First-principles data

formula, space group, functional, remark, result
K2Cu2Ni3AlO12, "C2/m, monoclinic", DFT-r2SCAN, -, volume 13.2 Å³ per atom
Tb3Ni6Ga2, "Im-3m, cubic", DFT-r2SCAN, -, unscreened plasma energy of free electrons 2.15 eV; lowest plasmon 14.47 eV; plasmonic quality −ε1/ε2 at 633 nm 0.56; sunlight absorbed by an opaque piece 38 %; daylight through a 10 nm film 22 %; mean interband ε2 from 800 to 2500 nm 47
Cs2PbI3Cl, "Immm, orthorhombic", r2SCAN+rVV10, -, electron mass (along b) 0.076 m_e; electron mass (along a) 1.1 m_e
minium (trilead tetraoxide), -, r2SCAN+SOC, -, undoped conductivity over relaxation time (900 K) 0.00089 ×10¹⁸ per Ω m s
K2NaScO3, "Cmme, orthorhombic", DFT-r2SCAN, -, energy of formation -2.27 eV per atom
K3Bi2ScS6, C2/m, r2SCAN+rVV10, -, energy above hull 5 meV/atom; cohesive energy 3.86 eV/atom; density 4.20 g/cm³; formation energy with spin-orbit coupling -1.255 eV/atom
ZrICl2, "Cmcm, orthorhombic", DFT-HSE06, -, sizes of the largest moments within atomic spheres (Zr) 0.23 μB
C6H5BrN2, "P2_1/c, monoclinic", r2SCAN+rVV10, -, "electrons per atom (filled shells, C 2p) 2.5; band centre from the valence band top (filled shells, C 2p) -5.35 eV; electrons per atom (filled shells, H 1s) 0.6; band centre from the valence band top (filled shells, H 1s) -6.51 eV; electrons per atom (filled shells, N 2p) 3.2; band centre from the valence band top (filled shells, N 2p) -4.81 eV"
La8Bi3AsTe4, "R-3m, rhombohedral", r2SCAN+rVV10, -, colour CIELAB (L*) 62; colour CIELAB (a*) 0.00; colour CIELAB (b*) -4; colour CIELAB (C*) 4
CsBaP3, "C2/m, monoclinic", r2SCAN+rVV10, -, energy above hull 33 meV/atom; cohesive energy 3.57 eV/atom; density 3.80 g/cm³
CaY2Al9, R-3m, DFT-r2SCAN, -, states at the Fermi level 0.37 per eV per atom
Ba3Tl/ZrO2 gate stack, -, DFT-r2SCAN, a learned potential made the glass, work function of the parted electrode 2.344 eV